First-principles data

## orthorhombic EuPtGa (Pnma, #62)
DFT (r2SCAN) results
net magnetic moment: 0.00 μB/atom

## monoclinic Na3Ce2TiSe6 (C2/m, #12)
r²SCAN+rVV10 results
net magnetic moment: 0.25 μB/atom

## trigonal Zr7B3 (P-3m1, #164)
DFT (r2SCAN) results
net magnetic moment: 0.00 μB/atom

## tetragonal CeMnPuO6 (P4_2nm, #102)
r²SCAN+U results
net magnetic moment: 0.78 μB/atom

## monoclinic TlCoF4 (C2/c, #15)
r²SCAN+U results
net magnetic moment: 0.00 μB/atom

## tetragonal CrPt12Zn3 (P4/mmm, #123), -0.5% (001) biaxial strain
hybrid DFT (HSE06) results
net magnetic moment: 0.15 μB/atom

## tetragonal CrNi9Cu2 (P4/mmm, #123)
DFT (r2SCAN) results
net magnetic moment: 0.56 μB/atom

## hexagonal TiCr2AlC2 (P6_3/mmc, #194), pressurized to 10 GPa
OFR2 results
net magnetic moment: 0.32 μB/atom

## orthorhombic Y7Ru2Te2 (Imm2, #44)
DFT (r2SCAN) results
net magnetic moment: 0.15 μB/atom

## orthorhombic BeSiP2 (Pna2_1, #33)
DFT (r2SCAN) results
net magnetic moment: 0.00 μB/atom

## hexagonal WSe2 (P6_3/mmc, #194)
HSE06+D3 results
net magnetic moment: 0.00 μB/atom

## trigonal Tl3Mg2VF9 (P-3m1, #164)
r²SCAN+U results
net magnetic moment: 0.20 μB/atom

## orthorhombic TlCeMnS3 (Pnma, #62)
DFT (r2SCAN) results
net magnetic moment: 0.00 μB/atom

## tetragonal MnZn (P4/nmm, #129)
DFT (r2SCAN) results
net magnetic moment: 0.00 μB/atom

## KHgCrCl6 (P-31c)
r²SCAN+U+rVV10 results
net magnetic moment: 0.00 μB/atom

## tetragonal Mn2NiGe (I-4m2, #119)
DFT (r2SCAN) results
net magnetic moment: 0.05 μB/atom